Calculated properties

At the PBE level, inverse spinel Fe2MgO4 (Imma) shows a total magnetic moment of 0.05 μB/formula unit.